Computed values

TlIr$_{3}$Sb$_{2}$Te$_{6}$ (C2/m, No. 12) | r2SCAN meta-GGA | net moment 0.00 μB/formula unit